Computed values

We ran r2SCAN on NaCrSe in P4/nmm and found that its ρ_calc is 4.18 g/cm3, its ΔE vs. competing phases is 179 meV atom⁻¹ and its cohesive energy E_c is 3.10 eV atom⁻¹. When ScNi2In in Fm-3m is calculated with PBEsol, the ρ_calc is 7.79 g/cm3 and the electronic density of states at the Fermi level N(E_F) is 0.60 per eV per atom.